Compound  Symmetry  Theory  Result
trigonal W3MoS3Se5  P3m1  PET-MAD-S 1.6+D3(BJ) (machine-learned potential)  conventional cell volume 235.0 Å³; number of atoms in the cell 12
tetragonal BaCa3Mg4Sb4H4  I4mm  PET-OMAD-S (machine-learned potential)  conventional cell volume 683.9 Å³; number of atoms in the cell 32; volume per atom 21.37 Å³
rhombohedral Zr3TaC2N2  R-3m  PBEsol  conventional cell volume (hexagonal axes) 282.7 Å³; number of atoms in the cell 24
MoSi2-type Au2Al  I4/mmm  MACE-MPA-0 (machine-learned potential)  conventional cell volume (Z = 2) 101.6 Å³
monoclinic Y3SnBr5  C2/m  r2SCAN+rVV10  conventional cell volume (Z = 4) 1158 Å³; volume per atom 32.16 Å³
monoclinic NpH2F4  P2/m  r2SCAN+rVV10  conventional cell volume 105.6 Å³; number of formula units Z 1
tetragonal Zr2CoPtCu2In2  P-4m2  MACE-MPA-0 (machine-learned potential)  conventional cell volume (Z = 1) 135.4 Å³; volume per atom 16.93 Å³
tetragonal ZrGa  I41/amd  r2SCAN  conventional cell volume 307.2 Å³; number of formula units Z 8